Calculated properties

According to DFT (r2SCAN), AcBr2I in Cmcm, No. 63 (+3% axial strain in the [010] direction) has an E(ε) − E(0) of 1.270 meV/atom and a uniaxial stress (+ tensile, − compressive) of 0.315 GPa.